Calculated properties

With r2SCAN+SOC, we obtain for neutral N_i in TaZrK2O6 in No. 225 (30-atom cell, from the pure elements) (remark: doubtful: it includes the strain energy of another functional's geometry) a formation energy of 0.4 eV.
With r2SCAN meta-GGA, we obtain for neutral Vac_Al in AlGa3P4 in No. 215 (Al-rich) a formation energy of 5.4 eV.
With HSE06+D3(BJ), we obtain for neutral Sn_Hf (next to 3 S and 3 Se) in SnHf2S4Se2 in No. 156 (36-atom cell, from the pure elements) (remark: doubtful: it includes the strain energy of another functional's geometry) a formation energy of 4.0 eV.
Calculations on a neutral As-on-Au antisite in Ti4AuC2As in P-6m2 (32-atom cell, from the pure elements) with r2SCAN+SOC yield a formation energy of -0.7 eV.
With GGA-PBEsol, we obtain for a neutral Sc vacancy (next to 4 Pt, 5 Sc and 3 Sn) in Sc2PtSn in P21/m (32-atom cell, from the pure elements) a formation energy of 2.6 eV.
Calculations on neutral Vac_In (site 1 of 3) in AlIn5As6 in No. 2 (36-atom cell, from the pure elements) with GGA-PBEsol yield a formation energy of 0.9 eV.
Calculations on neutral Vac_La in Pt3RuLa2P4 in No. 115 (30-atom cell, from the pure elements) with OFR2 (remark: doubtful: it includes the strain energy of another functional's geometry) yield a formation energy of 4.7 eV.
Calculations on a neutral Hf vacancy (next to 5 Hf, 1 Nb and 8 Zn) in Hf4NbZn5 in P4/mmm (40-atom cell, from the pure elements) with GGA-PBEsol yield a formation energy of 1.9 eV.
With r2SCAN+rVV10, we obtain for neutral Vac_Cd in wurtzite CdS (Cd-rich) a formation energy of 4.4 eV.
With r2SCAN meta-GGA, we obtain for neutral Vac_O in RuZnLaSrO6 in No. 4 (O-rich) a formation energy of 3.9 eV.
Calculations on neutral Vac_As in GaIn5P4As2 in No. 115 (24-atom cell, from the pure elements) with HSE06 hybrid DFT (remark: doubtful: it includes the strain energy of another functional's geometry) yield a formation energy of 2.7 eV.
Calculations on neutral Vac_Sb in LiSbSe2 in No. 62 (Sb-rich) with r2SCAN+rVV10 yield a formation energy of 2.5 eV.